First-principles data

TlAgSe2 (space group P-31m); HSE06+D3; net moment: 0.00 μB per formula unit
EuGe2-type CaSi2; rev-vdW-DF2; net magnetic moment: 0.00 μB/formula unit
Cs2Li2P2Se6 (space group C2/m); r2SCAN; net moment per formula unit: 0.00 μB
L12 MnNi3; LDA; net moment: 3.84 μB/formula unit